{"compound": "tetragonal Fe5Ga2Al", "space_group": "I4/mmm", "method": "r2SCAN", "main component Vzz of the EFG tensor at Ga [×10²¹ V/m²]": -2.01, "Ga quadrupolar asymmetry parameter ηQ": 0.00, "absolute value of eQV_zz/h at the gallium nucleus [MHz]": 8.32, "highest Ga NQR frequency [MHz]": 4.16, "main component Vzz of the EFG tensor at Al [×10²¹ V/m²]": 1.55, "Al quadrupolar asymmetry parameter ηQ": 0.00}